trigonal GaAl2Bi3 in P3m1, No. 156 by rSCAN -> conventional cell volume 387.9 Å³, number of formula units Z 2
MnFe in P4/mmm by LAK -> conventional cell volume (Z = 1) 21.20 Å³
TlPN2 in I-42d by r2SCAN meta-GGA -> conventional cell volume 207.7 Å³, number of formula units Z 4
tetragonal CsO2 in I4/mmm, No. 139 by LAK -> conventional cell volume 140.1 Å³, number of formula units Z 2
trigonal RbGaSbH in P3m1, No. 156 by PET-OMAD-S (machine-learned potential) -> conventional cell volume 102.7 Å³, number of formula units Z 1
Ga8Se5S3 in P3m1 by r2SCAN+D4 -> conventional cell volume 376.2 Å³, number of formula units Z 1
orthorhombic Zr2NTe in Pmm2, No. 25 by DFT-LDA -> conventional cell volume (4 atoms) 69.90 Å³, volume per atom 17.47 Å³
rhombohedral Ca2PtRh3 in R-3m, No. 166 by HSE06 hybrid DFT -> conventional cell volume (hexagonal axes, 18 atoms) 319.6 Å³, volume per atom 17.75 Å³
triclinic VMo7(P2O7)8 in P-1, No. 2 by r2SCAN+U -> conventional cell volume (Z = 1) 1030 Å³
orthorhombic GaAlAs2 in Pmc21, No. 26 by DFT-LDA -> conventional cell volume 178.1 Å³, number of atoms in the cell 8
monoclinic VO(AsO4) in Cc, No. 9 by r2SCAN meta-GGA -> conventional cell volume (Z = 4) 350.0 Å³
LaAg4Al in Cmmm by r2SCAN meta-GGA -> conventional cell volume (Z = 2) 247.7 Å³, volume per atom 20.64 Å³
monoclinic LiSr2LaSe4 in P2/m, No. 10 by PET-OMat-S (machine-learned potential) -> conventional cell volume (Z = 1) 232.2 Å³
chalcopyrite CuInS2 in I-42d, No. 122 by r2SCAN meta-GGA -> conventional cell volume 338.6 Å³, number of atoms in the cell 16
zinc-blende CdS by PW91 -> conventional cell volume (Z = 4) 208.9 Å³, volume per atom 26.12 Å³
Mg4Sc5Ni in P4/mmm by SevenNet-0 (machine-learned potential) (remark: doubtful: it relaxed to a cell whose proportions differ from the given one's by over 8%) -> conventional cell volume (10 atoms) 218.4 Å³
tetragonal CaVO2H in P4/mmm, No. 123 by SevenNet-l3i5 (machine-learned potential) (remark: doubtful: it relaxed to a cell whose proportions differ from the given one's by over 8%) -> conventional cell volume 56.48 Å³, number of formula units Z 1, volume per atom 11.30 Å³
CaTa2O6 in Pnma by PBE0 -> conventional cell volume 447.8 Å³, number of atoms in the cell 36
PbCdSnSe3 in P3m1 by CAM-B3LYP -> conventional cell volume 163.1 Å³, number of atoms in the cell 6, volume per atom 27.18 Å³
bct Sn in I4/mmm, No. 139 by GFN1-xTB (tight binding) -> conventional cell volume 39.53 Å³, number of atoms in the cell 2
monoclinic Cu2HgSiTe3S in Cm, No. 8 by r2SCAN+rVV10 -> conventional cell volume (16 atoms) 403.8 Å³
monoclinic Sc4GeSe2S in P2/m, No. 10 by r2SCAN meta-GGA -> conventional cell volume 159.5 Å³, number of atoms in the cell 8
CsRbK4O2Cl2 in P4/m by r2SCAN-L -> conventional cell volume 285.0 Å³, number of formula units Z 1
orthorhombic Rh2B in Pnnm, No. 58 by r2SCAN meta-GGA -> conventional cell volume 71.56 Å³, number of atoms in the cell 6